{"compound": "carbon ditelluride", "space_group": "Cmce", "system": "at 2 GPa", "method": "DFT (LDA)", "remark": "doubtful: it includes the strain energy of another functional's geometry", "enthalpy relative to the P42/mnm phase [meV/atom]": -71.86}